Formula & Symmetry & Theory & Heat of formation [eV per atom] & experiment \\
\hline
cadmium gallium oxide & #62 & r²SCAN & -1.82 & CdGa2O4 (cubic): formation enthalpy = -1355.6 kJ/mol, or -2.0071 eV/atom (298 K) \\
ordered Hg0.2Cd0.8Se & #160 & r²SCAN & -0.66 & - \\